1. orthorhombic FeBrCl2 (Imma, orthorhombic): r2SCAN+U+rVV10 energy above hull 67 meV/atom, density 3.30 g/cm³
2. Sr2AuGa2 (C2/m): DFT-r2SCAN interband ε2 (0.5 eV) 68, interband ε2 (0.75 eV) 42, interband ε2 (1 eV) 27, interband ε2 (1.25 eV) 21, interband ε2 (1.5 eV) 19, interband ε2 (2 eV) 16
3. orthorhombic Hf4CoNi3 (Pmm2, orthorhombic): DFT-r2SCAN electrons per atom (filled shells, Hf 5d) 3.1, band centre from the Fermi level (filled shells, Hf 5d) -2.42 eV, electrons per atom (filled shells, Co 3d) 7.9, band centre from the Fermi level (filled shells, Co 3d) -1.97 eV, electrons per atom (filled shells, Ni 3d) 8.8, band centre from the Fermi level (filled shells, Ni 3d) -2.43 eV
4. tetragonal NaCd2GaTe4 (I-42m, tetragonal): r2SCAN+rVV10 shifted to the HSE06 gap calculated onset above band gap 0.18 eV, onset of direct absorption at 10 per μm 2.81 eV, direct absorption at 589 nm 2.6 per μm, efficiency of an ideal solar cell 0.5 μm thick by direct absorption 22.7 %